DFT results

formula & space group & case & theory & Seebeck coefficient at 300 K (doping 1e+18 per cm³) [μV/K] & Seebeck coefficient at 300 K (doping 1e+19 per cm³) [μV/K] & Seebeck coefficient at 300 K (doping 1e+20 per cm³) [μV/K] & Seebeck coefficient at 300 K (doping 1e+21 per cm³) [μV/K] \\
\hline
LiTbO2 & Pnma & holes & HSE06 & 802 & 603 & 405 & 210 \\